Simulation summary

## CdHg3Se4 (Pm-3m)
HSE03 results
remark: doubtful: the cell and its end members may not have kept one structure
energy of mixing from CdSe and HgSe in the Fm-3m structure: 2.126 meV/atom